At the r²SCAN+rVV10 level, NiTb₇I₁₂ (space group R-3, no. 148) (remark: 4f levels left out) shows an energy above the ground-state hull of 0.0 meV/atom, a D_calc of 6.24 g/cm^3 and a non-4f contribution to the total magnetic moment of 0.00 μB per formula unit.